Formula & Symmetry & Method & Unit cell volume [Å³] & Number of atoms in the cell \\
\hline
NRuTa$_{2}$ & P$\bar{6}$m2 & MS-PBEl & 53.72 & 4 \\